Calculated properties

At the DFT (r2SCAN) level, NbGe2 [I4/mmm] shows a B0 of 152 GPa.

At the DFT (r2SCAN) level, orthorhombic La2ZnO4 [#62] shows a largest ωLO among the polar modes of 673 cm^-1.

According to DFT (r2SCAN), monoclinic Zn6Ga5Al [#12] has a volume-specific absorption cross-section σ_abs/V of a small sphere in H₂O (400–700 nm) of 4.1 μm²/μm³ and a volume-specific absorption cross-section σ_abs/V of a small sphere in H₂O (700–1350 nm) of 2.1 μm²/μm³.

According to r2SCAN+rVV10, Cs2ScGaS4 [Fddd] has a Cs 5p orbital occupancy per atom of 6.0, an occupied Cs 5p band center relative to the valence band maximum of -7.55 eV, a Sc 3d orbital occupancy per atom of 1.7, a Ga 4s orbital occupancy per atom of 0.9, an occupied Ga 4s band center relative to the valence band maximum of -7.24 eV and a Ga 4p orbital occupancy per atom of 1.8.

According to hybrid DFT (HSE06), tetragonal TaZnAl2 [#123] has a mean density of states in a window of roughly ±0.2 eV centred on EF of 0.329 states/eV per atom and a mean Fermi velocity ⟨vF⟩ of 7.724 10⁵ m/s.

According to r2SCAN+rVV10, triclinic C13H20ClGaN2O2 [#2] has a N 2p orbital occupancy per atom of 3.6, an occupied N 2p band center relative to the valence band maximum of -4.27 eV, a H 1s orbital occupancy per atom of 0.7, an occupied H 1s band center relative to the valence band maximum of -5.14 eV, a Ga 4s orbital occupancy per atom of 0.7 and an occupied Ga 4s band center relative to the valence band maximum of -7.56 eV.

At the r2SCAN+rVV10 level, ZnGeP2(110) [I-42d] with a GaP(110) [F-43m] overlayer (remark: not checked against measurements) shows a VBO (film − the substrate) of -0.13 eV and a CBO (film − the substrate) of 0.25 eV.

According to DFT (r2SCAN), trigonal CeMg2Rh3 [#164] has a volume-specific absorption cross-section σ_abs/V of a small sphere in H₂O (400–700 nm) of 13 μm²/μm³ and a volume-specific absorption cross-section σ_abs/V of a small sphere in H₂O (700–1350 nm) of 4.5 μm²/μm³.